HfPd<sub>6</sub>Au<sub>2</sub> (C2/m) was studied in r2SCAN, where its volume of the unit cell equals 286.2 Å³ and its number of atoms in the cell equals 18.